Calculated properties

| compound | symmetry | theory | remark | magnetic moment per formula unit [μB] |
|---|---|---|---|---|
| cubic RuSc2Tc | Fm-3m, No. 225 | r2SCAN meta-GGA | - | 0.00 |
| rhombohedral Fe2LaLuO6 | R32, No. 155 | LAK | another spin order may be lower | 10.00 |
| tetragonal Cu2FePt | P4mm, No. 99 | HSE06 hybrid DFT | another spin order may be lower | 3.44 |
| cubic silver bismuth sulphide | Fd-3m, No. 227 | r2SCAN meta-GGA | - | 0.00 |
| orthorhombic FeMnO4Si | Pnma, No. 62 | r2SCAN meta-GGA | - | 0.00 |
| YbRu4B4 | I41/acd | r2SCAN meta-GGA | - | 0.00 |
| tetragonal LiNd2Se2Te8 | P-4m2, No. 115 | vdW-DF3-opt2 | 4f moments left out | 0.00 |
| triclinic BS5SrW | P-1, No. 2 | r2SCAN meta-GGA | - | 0.00 |
| tetragonal SbV2 | I4/mmm, No. 139 | r2SCAN meta-GGA | - | 0.00 |
| cubic CoTcZr2 | Fm-3m, No. 225 | r2SCAN meta-GGA | - | 0.00 |
| monoclinic AlCa2NbO6 | P2_1/c, No. 14 | HSE06 hybrid DFT | - | 0.00 |
| hexagonal AcBeGe | P6_3/mmc, No. 194 | r²SCAN+rVV10 | - | 0.61 |